{"compound": "C20H12F2N4O4", "space_group": "#9", "method": "rVV10", "d_avg (F site to first-shell neighbours) [Å]": 1.374}